[r²SCAN+U+rVV10] monoclinic Co₂FeO₃F (C2/m): magnetization M = 0.71 μB per atom
[r²SCAN] orthorhombic Na₂AuAs (Cmcm): magnetization M = 0.00 μB per atom
[r²SCAN] CsKCrI4 (P42/mmc): magnetization M = 0.00 μB per atom
[r²SCAN+rVV10] cubic CsNa₂As (Fm3̄m): magnetization M = 0.00 μB per atom
[r²SCAN] rhombohedral Ba₄Pd₅Si₃ (R3): magnetization M = 0.00 μB per atom
[r²SCAN+rVV10] ScZnPO (R-3m): magnetization M = 0.00 μB per atom
[r²SCAN+rVV10] KAlPH (P3m1): magnetization M = 0.00 μB per atom
[r²SCAN] orthorhombic Zr₂Re₄Os₃ (Immm): magnetization M = 0.00 μB per atom
[r²SCAN+U+rVV10] orthorhombic Mn(BF₄)F (Cmc2₁): magnetization M = 0.00 μB per atom
[r²SCAN] monoclinic Ca₄Cd₂AsP₃ (Cm): magnetization M = 0.00 μB per atom
[r²SCAN] monoclinic Dy₂Sc₃S₆ (C2/m) (remark: 4f moments left out): magnetization M = 0.00 μB per atom
[optB86b-vdW] monoclinic cesium tetrachlorogallate (Cc): magnetization M = 0.00 μB per atom
[r²SCAN] hexagonal OsBe₂ (P6̄2m): magnetization M = 0.00 μB per atom
[r²SCAN] SrZnGeH2 (P3m1): magnetization M = 0.00 μB per atom
[r²SCAN] CsPdAgAs2 (P21/m): magnetization M = 0.00 μB per atom
[r²SCAN] Nb3In (Pm-3n): magnetization M = 0.00 μB per atom